First-principles data

compound & space group & functional & remark & result \\
\hline
Na4 O4 Pb1 & P$\bar{1}$, No. 2 & r2SCAN & - & C$_{11}$ 84.6 GPa; C$_{12}$ 30.3 GPa; C$_{13}$ 34.0 GPa; C$_{22}$ 85.9 GPa; C$_{23}$ 33.0 GPa; C$_{33}$ 83.6 GPa \\
P1 Sr2 & Cmce, No. 64 & r²SCAN+rVV10 & elastically unstable & C$_{11}$ 48.6 GPa; C$_{12}$ 14.4 GPa; C$_{13}$ 6.1 GPa; C$_{22}$ 47.0 GPa; C$_{23}$ 3.1 GPa; C$_{33}$ 27.1 GPa \\
C1 K1 N7 & P2$_1$/c, No. 14 & r2SCAN & - & C$_{44}$ 9.3 GPa; C$_{55}$ 5.6 GPa; C$_{66}$ 4.2 GPa; C$_{15}$ -6.3 GPa; C$_{25}$ -1.1 GPa; C$_{35}$ -2.4 GPa \\
Cr2 Fe3 O24 P6 Ti1 & P1, No. 1 & r²SCAN+U & - & C$_{44}$ 53.1 GPa; C$_{55}$ 51.4 GPa; C$_{66}$ 57.9 GPa; C$_{14}$ 7.4 GPa; C$_{15}$ -3.8 GPa; C$_{16}$ 1.8 GPa \\
Sr5O4 & I4/m & r2SCAN & - & C$_{11}$ 120 GPa; C$_{12}$ 36.6 GPa; C$_{13}$ 42.9 GPa; C$_{33}$ 125 GPa; C$_{44}$ 48.9 GPa; C$_{66}$ 44.7 GPa \\
Ta11 W1 & Cmmm, No. 65 & r2SCAN & - & C$_{44}$ 73.6 GPa; C$_{55}$ 73.0 GPa; C$_{66}$ 60.9 GPa \\
Ag4 Al1 Ba1 In2 & R$\bar{3}$m, No. 166 & r2SCAN & - & C$_{11}$ 97.6 GPa; C$_{12}$ 59.1 GPa; C$_{13}$ 25.7 GPa; C$_{33}$ 82.2 GPa; C$_{44}$ 10.3 GPa; C$_{14}$ -8.1 GPa \\
In2 La5 Pd1 & Pbam, No. 55 & r2SCAN & - & C$_{44}$ 25.6 GPa; C$_{55}$ 23.9 GPa; C$_{66}$ 14.8 GPa \\